Computed values

Q: What does SevenNet-0 (machine-learned potential) give for the indium gallium phosphide InGaP2 (No. 123)?
A: The unit cell volume is 87.41 Å³ and the number of formula units Z is 1.

Q: What does DFT (PBEsol) give for the yttrium gallium nitride YGaN2 (No. 164)?
A: The cell volume is 142.6 Å³ and the number of atoms in the cell is 12.

Q: What does r2SCAN meta-GGA give for the molybdenum tin carbide Mo2SnC (No. 160)?
A: The volume of the conventional unit cell (hexagonal axes, Z = 3) is 176.9 Å³.

Q: What does DFT (PBE) give for CsHfS2 (R-3m)?
A: The cell volume V (hexagonal axes, Z = 3) is 299.6 Å³.

Q: What does PET-OMAD-S (machine-learned potential) give for Al4AsSb3 (Amm2)?
A: The conventional cell volume is 440.0 Å³ and the number of formula units Z is 2.

Task: estimate the r2SCAN+D3(BJ) result for CuAgBr2Cl2 (No. 5) (remark: not the ground state; doubtful).
Answer: volume of the unit cell (Z = 4) 598.0 Å³ and volume per atom 24.92 Å³

Q: What does r2SCAN+D3(BJ) give for TiSn3O8 (Immm)?
A: The volume of the unit cell (Z = 2) is 278.4 Å³.

Task: estimate the DFT-LDA result for the barium magnesium oxide BaMgO2 (No. 123).
Answer: volume of the unit cell (4 atoms) 63.79 Å³ and volume per atom 15.95 Å³

Q: What does Tersoff (force field) give for GaN (gallium(III) nitride)?
A: The unit-cell volume is 45.52 Å³ and the number of atoms in the cell is 4.

Q: What does r2SCAN meta-GGA give for half-Heusler LiAlGe?
A: The unit cell volume is 212.6 Å³ and the number of formula units Z is 4.

Q: What does HSE06 hybrid DFT give for the magnesium zinc nitride Mg3Zn3N4 (No. 156)?
A: The volume of the unit cell is 120.2 Å³, the number of formula units Z is 1 and the volume per atom is 12.02 Å³.

Task: estimate the r2SCAN meta-GGA result for the Y-Mg-Zn compound Y2Mg3Zn3 (No. 160).
Answer: unit cell volume (hexagonal axes) 495.4 Å³ and number of atoms in the cell 24

Q: What does HSE06 hybrid DFT give for Al2SnGeSe3S (No. 8)?
A: The volume of the conventional unit cell (16 atoms) is 387.5 Å³.

Q: What does DFT (PBEsol) give for CsRb3Tl2In2Te4 (No. 6)?
A: The cell volume is 493.8 Å³, the number of formula units Z is 1 and the volume per atom is 41.15 Å³.

Q: What does PET-OMAD-S (machine-learned potential) give for AlGa3O6 (R3)?
A: The cell volume (hexagonal axes, 30 atoms) is 282.7 Å³ and the volume per atom is 9.423 Å³.

Q: What does r2SCAN+rVV10 give for the calcium lanthanum bismuth nitride Ca2LaBiN (No. 123)?
A: The conventional cell volume is 122.0 Å³ and the number of atoms in the cell is 5.